- In3ScAl2N6 (P31m): DFT-r2SCAN unit cell volume 162.4 Å³, number of formula units Z 1
- AuPt2Zn (P4/mmm): PET-OMat-S (machine-learned potential) unit cell volume 63.02 Å³, number of atoms in the cell 4
- W3Ge (Pm-3n): SevenNet-l3i5 (machine-learned potential) unit cell volume 127.4 Å³, number of atoms in the cell 8
- Pt4Au (Immm): DFT-r2SCAN unit cell volume 157.0 Å³, number of atoms in the cell 10